[r²SCAN] NaAg3Ni2O6 (R-3c, No. 167): conventional cell volume (hexagonal axes) = 827.3 Å³, number of atoms in the cell = 72